{"compound": "CsRb2LuCl6", "space_group": "Fm-3m", "method": "r²SCAN0", "theoretical E_g^dir [eV]": 6.87, "density [g/cc]": 2.95}
{"compound": "RbIn3Br4", "space_group": "Pmmn", "method": "r²SCAN+rVV10", "theoretical E_g^dir [eV]": 1.92}
{"compound": "NiFe2TiO6", "space_group": "R3", "method": "r²SCAN+U", "theoretical E_g^dir [eV]": 2.59}
{"compound": "MnFeF5", "space_group": "Cc", "method": "r²SCAN+U", "theoretical E_g^dir [eV]": 1.46}
{"compound": "Li2GeAs2", "space_group": "Ibam", "method": "HSE06", "theoretical E_g^dir [eV]": 1.35}
{"compound": "Cs3AuPb4", "space_group": "Pmmn", "method": "HSE06", "theoretical E_g^dir [eV]": 1.18}
{"compound": "CaY2ThO6", "space_group": "P-3m1", "method": "HSE06", "theoretical E_g^dir [eV]": 5.87, "density [g/cc]": 6.42, "formation energy ΔE_cp relative to the most competing phases [meV/atom]": 112}
{"compound": "Li2PbMoO6", "space_group": "R3", "method": "HSE06", "theoretical E_g^dir [eV]": 2.79}
{"compound": "TlLuSCl2", "space_group": "Pnma", "method": "HSE06", "theoretical E_g^dir [eV]": 3.94}
{"compound": "BaMn2O4", "space_group": "Pbcm", "method": "r²SCAN+U+rVV10", "theoretical E_g^dir [eV]": 1.84}
{"compound": "Zr5Sn13O36", "space_group": "P-1", "method": "HSE06", "theoretical E_g^dir [eV]": 4.23}
{"compound": "La(CN2)F", "space_group": "Cmcm", "method": "HSE06", "theoretical E_g^dir [eV]": 3.98, "density [g/cc]": 4.96, "formation energy ΔE_cp relative to the most competing phases [meV/atom]": -5}
{"compound": "LuWO4", "space_group": "P-1", "method": "HSE06", "theoretical E_g^dir [eV]": 1.98}
{"compound": "AgPbAuS2", "space_group": "C2/c", "method": "HSE06", "theoretical E_g^dir [eV]": 1.58}
{"compound": "NaCdAs", "space_group": "Pnma", "method": "HSE06+D3", "theoretical E_g^dir [eV]": 0.42, "density [g/cc]": 5.49, "formation energy ΔE_cp relative to the most competing phases [meV/atom]": -135}
{"compound": "LaBe2H7", "space_group": "P21/m", "method": "HSE06", "theoretical E_g^dir [eV]": 3.45}
{"compound": "Li3InO3", "space_group": "R-3", "method": "HSE06", "theoretical E_g^dir [eV]": 4.95}
{"compound": "Cs2TeS3", "space_group": "P21/c", "method": "HSE06", "theoretical E_g^dir [eV]": 3.35}
{"compound": "K2UTcO6", "space_group": "Fm-3m", "method": "r²SCAN", "theoretical E_g^dir [eV]": 0.64}
{"compound": "Fe2O(PO4)", "space_group": "C2/c", "method": "HSE06", "theoretical E_g^dir [eV]": 0.99, "density [g/cc]": 4.13, "lab value": "Fe2O(PO4) (Pnma): density = 4.18 g/cm³ (single crystal, direct density measurement)"}
{"compound": "α-MoCl3", "space_group": "C2/m", "method": "HSE06+D3", "theoretical E_g^dir [eV]": 3.19, "density [g/cc]": 3.66, "lab value": "density = 3.74 g/cm³ (α)"}
{"compound": "CuMgI3", "space_group": "P-3m1", "method": "HSE06", "theoretical E_g^dir [eV]": 3.31}
{"compound": "Na2SiAs2", "space_group": "Ibam", "method": "HSE06", "theoretical E_g^dir [eV]": 1.65}
{"compound": "thortveitite-type cadmium pyrovanadate", "method": "HSE06", "theoretical E_g^dir [eV]": 4.21}